First-principles data

tetragonal Pt$_3$In$_5$ (space group #87) | r²SCAN | cell volume V (32 atoms): 664.3 Å³
cubic Mg$_3$ZnS$_4$ (space group #215) | r²SCAN+rVV10 | cell volume V: 173.3 Å³ | number of formula units Z: 1 | volume per atom: 21.66 Å³
orthorhombic BiCu$_3$S$_3$ (space group #19) | r²SCAN0 | cell volume V (Z = 4): 548.8 Å³
Cs2Cu3ZrF12 (space group P21/m) | r²SCAN | cell volume V (36 atoms): 567.7 Å³
tetragonal ScHf$_3$Cd$_4$ (space group #139) | r²SCAN | cell volume V: 672.6 Å³ | number of formula units Z: 4 | volume per atom: 21.02 Å³
trigonal LiLuCu$_2$P$_2$ (space group #164) | r²SCAN | cell volume V: 87.30 Å³ | number of atoms in the cell: 6
orthorhombic Ga$_4$Al$_2$P$_4$SbAs (space group #65) | GGA-PBEsol | cell volume V (Z = 2): 429.7 Å³ | volume per atom: 17.90 Å³
Y2Al5C5 (space group P-6m2) | GGA-PBEsol | cell volume V (12 atoms): 158.9 Å³